Simulation summary

Ag on Mg's site in AgMg2AlTe4 (I-42m) was studied in r²SCAN+rVV10 with HSE06 band edges (remark: further charges may be stable), where its zero-phonon energy for electron capture at a centre of charge 0 equals 2.02 eV, its reorganization energy for electron capture by the q = 0 defect equals 0.10 eV, its emission maximum assuming radiative electron capture by a center of charge 0 equals 1.92 eV and its free-to-bound emission linewidth at 300 K (electron capture in charge state 0) equals 0.17 eV. wolframite NiWO₄ (ε_biax = +1% in the (010) plane) was studied in r²SCAN, where its maximum first-shell O–neighbour separation r_max equals 2.117 Å and its strain perpendicular to the (010) plane equals -0.906 %. orthorhombic C₂PN₃Cl₄ (Cmcm, #63) was studied in r²SCAN+rVV10, where its band gap pressure coefficient equals -116 meV/GPa, its theoretical bandgap volume deformation potential αV equals 1.44 eV, its theoretical dE_g^dir/d ln V equals 1.38 eV and its bulk modulus equals 12.4 GPa. orthorhombic Rb₄Cu₂SbP (Amm2, #38) was studied in r²SCAN+rVV10, where its ΔHf equals -0.39 eV atom⁻¹. RhHfF7 (P21/c) was studied in r²SCAN, where its D_calc equals 6.05 g/cm^3, its energy relative to competing phases equals 46 meV atom⁻¹ and its cohesive energy equals 5.02 eV atom⁻¹. Within AMSET without the carriers' screening of phonons (r²SCAN's bands fitted to HSE06's, with spin-orbit coupling), orthorhombic ordered Hg₀.₂₅Zn₀.₇₅S (Pmn2₁, #31) is found to have an AMSET hole drift mobility at T = 600 K of 6 cm²/(V s), a peak thermoelectric power factor (PF) for holes calculated with AMSET at 600 K of 9.5 μW/(cm K²), a Seebeck coefficient calculated with AMSET at 600 K and a hole concentration of 10¹⁹ cm⁻³ of 453 uV/K, a ZT_max (p-type, T = 600 K, κph assumed) of 0.38, an AMSET hole mobility along the second-best axis at 600 K of 5 cm²/(V s) and a hole POP scattering rate at 600 K (undoped crystal) of 281.0 per ps. Within r²SCAN+rVV10, SnTe (P63/mmc) is found to have a σ_abs/V for a small spherical nanoparticle in water at λ = 400–700 nm of 8.0 μm²/μm³ and a σ_abs/V for a small spherical nanoparticle in water at λ = 700–1350 nm of 1.5 μm²/μm³. monoclinic ZrVTe₄ (C2/m, #12) was studied in r²SCAN+rVV10, where its largest sphere-integrated spin magnetisation equals 1.75 Bohr magnetons.